half-Heusler ZrNiSn in No. 216 was studied in DFT (r2SCAN), where its largest electro-optic tensor element rij equals 1.68 pm/V, its maximum electro-optic figure of merit n³r equals 143 pm/V, its max. EO figure of merit n³r/εr (εr parallel to the field) equals 5.79 pm/V and its optical refractive index equals 4.397. Within DFT (r2SCAN), CrPd14Cu in P4/mmm is found to have a modulus of the copper nuclear quadrupole coupling e²Qq/h of 4.45 MHz and a highest ν_NQR(Cu) of 2.22 MHz. FePtAuCu in No. 119 was studied in DFT-PBEsol, where its heat of formation equals -0.04 eV atom⁻¹. Electron transport in double perovskite NaLaMgTeO6 was studied in HSE06 + SOC, where its peak thermoelectric power factor per relaxation time at 300 K equals 2.9 ×10¹⁰ W/(m K² s), its peak thermoelectric power factor per relaxation time at 600 K equals 7.9 ×10¹⁰ W/(m K² s) and its peak thermoelectric power factor per relaxation time at 900 K equals 14 ×10¹⁰ W/(m K² s). V2FeNi in No. 123 was studied in DFT (r2SCAN), where its average partial charge on vanadium by Bader partitioning equals 0.89 e, its average partial charge on iron by Bader partitioning equals -0.73 e and its average partial charge on nickel by Bader partitioning equals -1.04 e. Sn4SbTeSe2 in P2/m was studied in r²SCAN+rVV10, where its antimony 5p band centre (filled states only, Fermi level at zero) equals -2.65 eV, its n(Te 5s) per atom summed over filled states equals 1.8, its tellurium 5s band centre (filled states only, Fermi level at zero) equals -11.55 eV, its n(Te 5p) per atom summed over filled states equals 4.3, its tellurium 5p band centre (filled states only, Fermi level at zero) equals -3.08 eV and its n(Se 4p) per atom summed over filled states equals 4.4. Within DFT (r2SCAN), VNiRhPt in No. 119 is found to have a color coordinate L* of 87, a CIELAB a* of -1, a CIELAB b* of -2 and a colour coordinate C* (CIELAB) of 3. Within Meep, on r²SCAN with the gap of HSE06, Ruddlesden-Popper Ca3Ti2O7 is found to have a wire-grid polarisation extinction ratio for 193 nm light of 26.5 dB and a WGP transmission T (λ = 193 nm) of 29 %.